DFT results

r2SCAN predicts that spinel MgSc2Se4 in Fd-3m (at 300 K) has a κL of 7.1 W m-1 K-1, an isotopically pure lattice thermal conductivity of 7.2 W m-1 K-1, a lattice thermal conductivity of a polycrystal with 100 nm grains of 3.7 W m-1 K-1, a phonon thermal diffusivity of 4.6 mm²/s, a volumetric specific heat at constant volume of 1.56 MJ/(m³ K) and an anharmonic linewidth/frequency (heat-capacity-weighted, %) of 1.2.